r²SCAN+rVV10 gives amorphous Bi0.59Hf0.22Nb0.19O1.8 (remark: a learned potential made the glass) a material density of 7.996 g/cm^3, a Young's modulus E of 64.461 GPa, a mean cation coordination number of 5.616, an avg. bond length of 2.192 Å and a formation energy of -2.271 eV per atom.